First-principles data

r2SCAN+rVV10 and r2SCAN gives Mg(OTf)2 (MgC$_{2}$S$_{2}$O$_{6}$F$_{6}$) (space group R$\bar{3}$, no. 148) a strongest Raman line of 768 cm-1, a strongest Raman line percent of area of 15, a strongest Raman line efficiency of 22 ×10⁻⁹ per cm per sr, a total Raman efficiency of 150 ×10⁻⁹ per cm per sr and a mean electronic permittivity of 2.11.
r2SCAN predicts that Y2Ge2O7 (space group P43212) has a strongest Raman line of 841 cm-1, a strongest Raman line percent of area of 22, a strongest Raman line efficiency of 74 ×10⁻⁹ per cm per sr, a total Raman efficiency of 330 ×10⁻⁹ per cm per sr and a mean electronic permittivity of 3.49.
r2SCAN gives vanadium dioxide fluoride (VO$_{2}$F) (space group Cc, no. 9) a strongest Raman line of 187 cm-1, a strongest Raman line percent of area of 29, a strongest Raman line efficiency of 5800 ×10⁻⁹ per cm per sr, a total Raman efficiency of 20000 ×10⁻⁹ per cm per sr and a mean electronic permittivity of 4.88.
r2SCAN gives InGeF$_{7}$ (space group P2$_{1}$, no. 4) a strongest Raman line of 121 cm-1, a strongest Raman line percent of area of 17, a strongest Raman line efficiency of 15 ×10⁻⁹ per cm per sr, a total Raman efficiency of 86 ×10⁻⁹ per cm per sr and a mean electronic permittivity of 2.31.
r2SCAN gives BaZr$_{2}$F$_{10}$ (space group C2/c, no. 15) a strongest Raman line of 607 cm-1, a strongest Raman line percent of area of 34, a strongest Raman line efficiency of 33 ×10⁻⁹ per cm per sr, a total Raman efficiency of 97 ×10⁻⁹ per cm per sr and a mean electronic permittivity of 2.32.
r2SCAN+rVV10 and r2SCAN gives W2MoSe2S4 (space group P3m1) a strongest Raman line of 247 cm-1, a strongest Raman line percent of area of 38, a strongest Raman line efficiency of 1500 ×10⁻⁹ per cm per sr, a total Raman efficiency of 4000 ×10⁻⁹ per cm per sr and a mean electronic permittivity of 10.91.
r2SCAN+rVV10 and r2SCAN predicts that ZnInGaTeSe$_{3}$ (space group P1, no. 1) has a strongest Raman line of 130 cm-1, a strongest Raman line percent of area of 35, a strongest Raman line efficiency of 3300 ×10⁻⁹ per cm per sr, a total Raman efficiency of 9500 ×10⁻⁹ per cm per sr and a mean electronic permittivity of 7.26.
r2SCAN+rVV10 and r2SCAN predicts that AgGeInS4 (space group I-4) has a strongest Raman line of 283 cm-1, a strongest Raman line percent of area of 50, a strongest Raman line efficiency of 2800 ×10⁻⁹ per cm per sr, a total Raman efficiency of 5500 ×10⁻⁹ per cm per sr and a mean electronic permittivity of 5.75.
r2SCAN+rVV10 and r2SCAN predicts that Ca$_{4}$BiSbO (space group I4mm, no. 107) has a strongest Raman line of 95 cm-1, a strongest Raman line percent of area of 35, a strongest Raman line efficiency of 580 ×10⁻⁹ per cm per sr, a total Raman efficiency of 1700 ×10⁻⁹ per cm per sr and a mean electronic permittivity of 8.16.
r2SCAN predicts that rutile magnesium difluoride has a strongest Raman line of 413 cm-1, a strongest Raman line percent of area of 69, a strongest Raman line efficiency of 0.41 ×10⁻⁹ per cm per sr, a total Raman efficiency of 0.6 ×10⁻⁹ per cm per sr and a mean electronic permittivity of 1.95. Measurements on it find an electronic permittivity of 1.9 (rutile).
r2SCAN gives Sr2Bi2O5 (space group Pnma) a strongest Raman line of 132 cm-1, a strongest Raman line percent of area of 23, a strongest Raman line efficiency of 460 ×10⁻⁹ per cm per sr, a total Raman efficiency of 2000 ×10⁻⁹ per cm per sr and a mean electronic permittivity of 4.13.
r2SCAN gives Li2PtO3 (space group C2/m) a strongest Raman line of 606 cm-1, a strongest Raman line percent of area of 48, a strongest Raman line efficiency of 910 ×10⁻⁹ per cm per sr, a total Raman efficiency of 1900 ×10⁻⁹ per cm per sr and a mean electronic permittivity of 5.04.
r2SCAN predicts that Sr$_{2}$YAlS$_{5}$ (space group Cmc2$_{1}$, no. 36) has a strongest Raman line of 316 cm-1, a strongest Raman line percent of area of 24, a strongest Raman line efficiency of 180 ×10⁻⁹ per cm per sr, a total Raman efficiency of 730 ×10⁻⁹ per cm per sr and a mean electronic permittivity of 4.84.
r2SCAN gives thortveitite-type scandium digermanate a strongest Raman line of 827 cm-1, a strongest Raman line percent of area of 14, a strongest Raman line efficiency of 54 ×10⁻⁹ per cm per sr, a total Raman efficiency of 380 ×10⁻⁹ per cm per sr and a mean electronic permittivity of 3.58.
r2SCAN predicts that Nb$_{2}$Si$_{2}$O$_{8}$(SO$_{4}$) (space group Cc, no. 9) has a strongest Raman line of 1056 cm-1, a strongest Raman line percent of area of 19, a strongest Raman line efficiency of 110 ×10⁻⁹ per cm per sr, a total Raman efficiency of 600 ×10⁻⁹ per cm per sr and a mean electronic permittivity of 3.17.
r2SCAN predicts that PZT 75/25 (Pb$_{4}$Zr$_{3}$TiO$_{12}$) (space group P1, no. 1) has a strongest Raman line of 71 cm-1, a strongest Raman line percent of area of 6, a strongest Raman line efficiency of 160 ×10⁻⁹ per cm per sr, a total Raman efficiency of 2600 ×10⁻⁹ per cm per sr and a mean electronic permittivity of 5.78.
r2SCAN+rVV10 and r2SCAN predicts that C$_{4}$H$_{8}$ClLiO$_{2}$ (space group P2$_{1}$2$_{1}$2$_{1}$, no. 19) has a strongest Raman line of 3006 cm-1, a strongest Raman line percent of area of 14, a strongest Raman line efficiency of 56 ×10⁻⁹ per cm per sr, a total Raman efficiency of 400 ×10⁻⁹ per cm per sr and a mean electronic permittivity of 2.39.
r2SCAN gives Dy3WO6(BO3) (space group P63) a strongest Raman line of 843 cm-1, a strongest Raman line percent of area of 25, a strongest Raman line efficiency of 120 ×10⁻⁹ per cm per sr, a total Raman efficiency of 490 ×10⁻⁹ per cm per sr and a mean electronic permittivity of 4.12.
r2SCAN+rVV10 and r2SCAN predicts that CuZn$_{2}$GaTe$_{4}$ (space group I$\bar{4}$2m, no. 121) has a strongest Raman line of 136 cm-1, a strongest Raman line percent of area of 61, a strongest Raman line efficiency of 7200 ×10⁻⁹ per cm per sr, a total Raman efficiency of 12000 ×10⁻⁹ per cm per sr and a mean electronic permittivity of 9.37.
r2SCAN predicts that Heusler ScAu$_{2}$Al has a strongest Raman line of 62 cm-1.
r2SCAN predicts that chalcopyrite copper thiogallate (space group I$\bar{4}$2d, no. 122) has a strongest Raman line of 310 cm-1, a strongest Raman line percent of area of 62, a strongest Raman line efficiency of 5600 ×10⁻⁹ per cm per sr, a total Raman efficiency of 9200 ×10⁻⁹ per cm per sr and a mean electronic permittivity of 7.43. When it is measured, the electronic permittivity is 6.15 (chalcopyrite).